Simulation summary

Within r²SCAN+rVV10, Hf$_4$Ba$_5$S$_{13}$ (I4/mmm) is found to have a cell volume (Z = 2) of 1119 Å³.
Within SevenNet-0+D3(BJ) (machine-learned potential), rhombohedral TiBaO$_3$ (R3m) is found to have a cell volume (hexagonal axes) of 196.9 Å³, a number of formula units Z of 3 and a volume per atom of 13.13 Å³.
Within MACE-MPA-0 (machine-learned potential), InNb$_2$ (P2$_1$/m) is found to have a cell volume (Z = 2) of 116.3 Å³.
Within PET-MAD-S 1.6 (machine-learned potential), AuKNaAs (Ama2) is found to have a cell volume (Z = 4) of 422.5 Å³ and a volume per atom of 26.41 Å³.
V$_3$Ta$_2$TiC$_3$ (P3m1) was studied in DFT-PBEsol, where its cell volume equals 107.9 Å³ and its number of atoms in the cell equals 9.
BiSc (P2$_1$3) was studied in mBEEF, where its cell volume equals 203.9 Å³ and its number of atoms in the cell equals 8.
Ni$_4$Al$_3$ (I4/mmm) was studied in MACE-MPA-0 (machine-learned potential), where its cell volume (Z = 2) equals 170.3 Å³.
Within DFT-PBEsol, AlNiReLu (F-43m) is found to have a cell volume (16 atoms) of 246.4 Å³ and a volume per atom of 15.40 Å³.